Computed values

Calculations on P vacancy in C2H10N2O6P2Zn2 (space group P21/c) with r2SCAN+rVV10 with HSE06 band edges yield a ZPL for capture of a valence-band hole (initial charge state -2) of 3.78 eV, a Franck–Condon relaxation energy on hole trapping by the -2 charge state of 1.27 eV, a mean phonon energy of the q → q + 1 hole-capture transition with q = -2 of 56 meV, a classical NMP hole-capture barrier (initial charge state -2) of 1.25 eV, a vertical emission energy for radiative hole capture by the -2 state of 2.52 eV and a 300 K emission peak width (FWHM) for capture of a VBM hole by the -2 charge state of 0.70 eV.